Computed values

[DFT-r2SCAN] Nb2CoB2 [P4/mbm]: unit cell volume = 113.3 Å³, number of atoms in the cell = 10